We ran r2SCAN on HfNb2C3 (P-3m1) and found that its F_vib including zero-point energy at 50 K is 70 meV atom⁻¹, its F_vib including zero-point energy at 100 K is 69 meV atom⁻¹, its F_vib including zero-point energy at 200 K is 60 meV atom⁻¹, its F_vib including zero-point energy at 298 K is 45 meV atom⁻¹, its F_vib including zero-point energy at 600 K is -37 meV atom⁻¹ and its F_vib including zero-point energy at 1000 K is -202 meV atom⁻¹.

When SnBiAs2 (#160) is calculated with r2SCAN+rVV10, the unscreened Drude plasma frequency ħω_p is 4.83 eV, the minimum Drude plasma frequency over polarization directions is 4.25 eV, the lowest plasmon excitation energy is 15.90 eV, the fraction of incident sunlight absorbed by an opaque specimen is 42 %, the fraction of daylight transmitted by a 10-nm-thick film is 16 % and the width of the photon-energy range with hyperbolic dispersion is 0.00 eV.

We ran r2SCAN on Ag4ZnAl7 (P-3m1) and found that its Ag 4d electron count per atom (filled states) is 9.8, its E_F-referenced center of mass of the occupied Ag 4d partial DOS is -5.85 eV, its Zn 3d electron count per atom (filled states) is 9.9, its E_F-referenced center of mass of the occupied Zn 3d partial DOS is -7.86 eV, its Al 3p electron count per atom (filled states) is 2.3 and its E_F-referenced center of mass of the occupied Al 3p partial DOS is -4.22 eV.

We ran G0W0+BSE on quartz-type GeO2 (+6.75% shear strain between [1-100] and [11-20]) and found that its E_b^exc of the direct-exciton ground state is 0.715 eV, its lowest optically allowed excitonic transition energy is 5.768 eV and its n at 589 nm including e–h interaction is 1.757. Experiment gives unstrained GeO2 (quartz, P3121) a refractive index of 1.735.